Computed values

* amorphous Si2N2O, S on N's site: HSE06 (remark: this method missed its lab check in oxides; a learned potential made the glass; only 2 of 6 sites gave a value) standard deviation over sites of the vertical level above valence band (charge +1 to 0) 0.30 eV
* a-InGaZnO4, Sn_Zn defect: HSE06 (remark: this method missed its lab check; a learned potential made the glass) standard deviation over sites of the vertical level above valence band (charge 0 to +1) 0.43 eV
* amorphous SiO2, Re on Si's site: HSE06 (remark: this method missed its lab check; a learned potential made the glass; HSE06 spreads holes too much in silica) standard deviation over sites of the vertical level above valence band (charge +2 to +1) 0.09 eV, standard deviation over sites of the vertical level above valence band (charge +1 to 0) 0.19 eV, standard deviation over sites of the vertical level above valence band (charge 0 to +1) 0.27 eV, standard deviation over sites of the vertical level above valence band (charge 0 to -1) 0.32 eV, standard deviation over sites of the vertical level above valence band (charge -1 to 0) 0.58 eV
* a-La2Hf2O7, Zr_Hf defect: HSE06 (remark: this method missed its lab check; a learned potential made the glass) standard deviation over sites of the vertical level above valence band (charge -1 to 0) 0.23 eV
* a-HfO2, Pt_Hf defect: HSE06 (remark: this method missed its lab check; a learned potential made the glass; only 3 of 6 sites gave a value) standard deviation over sites of the vertical level above valence band (charge -2 to -3) 0.41 eV
* a-ZrO2, S_Zr defect: HSE06 (remark: this method missed its lab check; a learned potential made the glass; often inside a band) standard deviation over sites of the vertical level above valence band (charge +1 to +2) 0.23 eV
* a-Al3NO3, H_O defect: HSE06 (remark: this method missed its lab check in oxides; a learned potential made the glass; only 3 of 6 sites gave a value; often inside a band) standard deviation over sites of the vertical level above valence band (charge 0 to -1) 0.24 eV
* a-Si3N4, Ag_i defect: HSE06 (remark: this method missed its lab check in oxides; a learned potential made the glass; only 3 of 6 sites gave a value) standard deviation over sites of the vertical level above valence band (charge +2 to +1) 0.18 eV, standard deviation over sites of the vertical level above valence band (charge -1 to 0) 0.43 eV
* a-La2Si2O7, Sr_La defect: HSE06 (remark: this method missed its lab check; a learned potential made the glass) standard deviation over sites of the vertical level above valence band (charge 0 to -1) 0.32 eV
* a-Al2HfO5, Mo_Al defect: HSE06 (remark: this method missed its lab check; a learned potential made the glass) standard deviation over sites of the vertical level above valence band (charge -1 to 0) 0.27 eV
* a-Zr2Al2O7, Ge_Al defect: HSE06 (remark: this method missed its lab check; a learned potential made the glass) standard deviation over sites of the vertical level above valence band (charge 0 to +1) 0.38 eV, standard deviation over sites of the vertical level above valence band (charge 0 to -1) 0.21 eV, standard deviation over sites of the vertical level above valence band (charge -1 to 0) 0.44 eV